{"formula": "CaB2O4", "sg": "Pbcn", "xc": "r2SCAN+rVV10", "volume of the unit cell (Z = 4) [Å³]": 302.7}
{"formula": "Ru₂AlSi₂", "sg": "P4/mmm", "xc": "r2SCAN", "unit cell volume [Å³]": 69.80, "number of formula units Z": 1}
{"formula": "alpha-potassium acid fluoride", "xc": "r2SCAN+rVV10", "unit cell volume (Z = 4) [Å³]": 206.7, "volume per atom [Å³]": 12.92}
{"formula": "Ca₃GeO₅", "sg": "P4̄3m", "xc": "vdW-DF2", "unit-cell volume (9 atoms) [Å³]": 137.7}